First-principles data

With r2SCAN, we obtain for orthorhombic La3Pd4Si4 [Immm, orthorhombic] an elastic constant C44 of 42.7 GPa, an elastic constant C55 of 42.3 GPa and an elastic constant C66 of 33.4 GPa.
Calculations on the (010) facet of orthorhombic Li2B [Cmcm, orthorhombic] with r²SCAN+rVV10 (remark: perhaps lowered by a distortion) yield an E_surf of 0.64 J/m².
With HSE06, we obtain for CGeSi8 [R3m] (remark: doubtful: it includes the strain energy of another functional's geometry) a ΔEf of 0.22 eV/atom.
Calculations on monoclinic NaAgMnTe3 [P2_1/m, monoclinic] with r²SCAN+rVV10 yield an average Bader charge of Na of 0.86 e, an average Bader charge of Ag of 0.03 e, an average Bader charge of Mn of 0.92 e and an average Bader charge of Te of -0.60 e.
Calculations on Cu3TaTe3S [R3m] with r²SCAN+rVV10 yield a pressure derivative of the band gap of -36.7 meV/GPa, a calculated dE_g/d ln V of 1.46 eV, a calculated slope of the minimum direct gap vs. ln(V/V0) of 1.92 eV and a K of 39.9 GPa.
With HSE06, we obtain for trigonal La2Pd6In [P-3m1, trigonal] (remark: without LO-TO splitting) a top zone-centre optical mode of 228 cm-1.
With r2SCAN, we obtain for monoclinic La3Co2Si4 [C2/m, monoclinic] a density of electronic states at εF of 0.43 per eV per atom.
Calculations on orthorhombic YNiB2 [Amm2, orthorhombic] (at 6 GPa) with OFR2 yield a calculated bandgap energy of 0.00 eV.
Calculations on orthorhombic Y6Al2Bi [Immm, orthorhombic] with r2SCAN yield a nearest-neighbour spacing d(Al–Al) of 2.61 Å, a nearest-neighbour bond length d(Y–Al) of 2.98 Å and a nearest-neighbour bond length d(Y–Bi) of 3.28 Å.
With r²SCAN shifted to the HSE06 gap, we obtain for triclinic Na4IrO5 [P-1, triclinic] a calculated E_onset − Eg of 0.03 eV, an energy at which direct absorption first reaches 10 per micrometre of 2.32 eV, an absorption coefficient at 589 nm from direct transitions of 0.00 per μm and an ideal solar cell efficiency for a 0.5 μm thick absorber with direct absorption only of 17.0 %.
With r²SCAN+rVV10, we obtain for rhombohedral KSmS2(10-14) on a cubic Sr3BiN(110) substrate a work of separation of 0.683 J/m², a shortest interatomic distance across the interface of 2.19 Å and a dipole potential step across the interface of 0.776 eV.
With PBEsol + spin-orbit coupling, we obtain for D022 HfAl3 [I4/mmm, tetragonal] an ωp of 4.8 eV, an rms Fermi velocity √⟨v_F²⟩ of 0.69 ×10⁶ m/s, a spin-summed density of states at the Fermi energy of 0.31 per eV per atom, an Eliashberg coupling constant λ of 0.20, a λtr of 0.21 and a phonon energy ħω where cumulative λtr(ω) reaches λtr/2 of 24 meV.